First-principles data

Task: estimate the PBEsol+DMFT result for monoclinic Ti₆C₃S₂ [C2/m] (-1% biaxial strain in the (100) plane).
Answer: electronic heat capacity coefficient γ 12.44 mJ/(mol K²)